First-principles data

Compound, Space group, System, Method, Remark, Result
Cr₂AlC(0001)/Ca₅P₃O₁₂F(0001), -, -, r2SCAN+rVV10, this method failed a lab check: work of separation, ideal work of separation 0.65 J m⁻²
LiCaUN₃, #11, -, r2SCAN, -, electron density-of-states effective mass 12 m0; effective density of states for electrons at T = 300 K 1.1e+21 cm^-3; ΔE to next CB 0.12 eV; hole eff. mass 4.3 m0; valence-band density-of-states effective mass 6.4 m0; hole effective density of states (Nv) at 300 K 4e+20 cm^-3
ordered ZnSe₀.₈₇₅S₀.₁₂₅, #216, substitutional As on the S site (As_S), "r2SCAN, against HSE06's band edges", -, acceptor CTL w.r.t. VBM 0.73 eV; ionisation energy of the defect's deepest level with respect to the closer band edge 0.73 eV
Ag3Ru4Te8SeCl, Pmn21, "gap: HSE06, wavelength: 414, period: 114, width: 34, height: 170", "r2SCAN, with independent particles", -, index of refraction of the film at 414 nm 3.77; film k at 414 nm 2.33
BaLa2O4, Pnma, -, "a calculation of effective masses (r2SCAN on HSE06's structure, without spin-orbit coupling)", -, electron effective mass for density of states calculations 0.92 m0; density of states effective mass of holes m_dh 7.70 m0; mean hole effective mass m_h* 4.27 m0; minimum energy separation to the next conduction band for states near the CBM 0.25 eV; lightest principal electron mass 0.63 m0; electron effective mass in the heaviest direction 1.34 m0
manganous sulfite, #148, at a temperature of 300 K, r2SCAN+U, -, lattice contribution to the thermal conductivity parallel to a 2.2 W/(m·K); b-axis lattice thermal conductivity 2.2 W/(m·K); lattice thermal conductivity along [001] 2.7 W/(m·K)
LiCo(CO₃)₂, #148, -, r2SCAN+U, -, conduction-band effective mass parallel to the ab plane 5.6 m0; effective mass of electrons along the crystallographic c axis 15 m0
C₁₆H₂₁NO₂, #4, -, r2SCAN+rVV10, -, E_above_hull 142 meV per atom; E_coh per atom 4.74 eV atom⁻¹; density ρ 1.31 g/cm3
PdNiAu6, I4/mmm, -1% biaxial strain in the (001) plane, EAM (force field), -, energy relative to the unstrained structure 1.006 meV per atom; direction-averaged in-plane stress σ_ip (positive for tension) -1.039 GPa
LaGe₃N₅, #19, -, r2SCAN, -, E_above_hull 0.0 meV per atom; E_coh per atom 4.96 eV atom⁻¹; density ρ 5.84 g/cm3
FeIr3Al4, I4/mmm, -, r2SCAN, -, magnetic moment per atom 0.0 Bohr magnetons per atom
KMnPaO₅, #15, -, r2SCAN+U, -, Curie temperature 11 K; molecular-field ordering temperature 15 K; Θ_CW 15 K; magnon bandwidth W 5.0 meV; D_sw 11 meV Å²; exchange constant A 0.10 pJ/m
TmZnAl, #194, -, r2SCAN, -, elastic stiffness constant C11 180 GPa; elastic stiffness constant C12 41.3 GPa; elastic stiffness constant C13 50.2 GPa; elastic stiffness constant C33 99.0 GPa; elastic stiffness constant C44 71.6 GPa
C9H10BF3N3P, P21, -, r2SCAN, -, r²SCAN bandgap excluding SOC 3.37 eV
rock salt strontium monotelluride, -, at a temperature of 600 K, r2SCAN+rVV10, -, frequency at 50% cumulative lattice thermal conductivity for 100 nm grains 65 1/cm; frequency at 90% cumulative lattice thermal conductivity for 100 nm grains 96 1/cm
beta-molybdenum diboride, #166, -, r2SCAN, -, mean linear expansion coefficient α at 1000 K 7.2 ppm/°C; mean linear expansion coefficient α at 1300 K 7.3 ppm/°C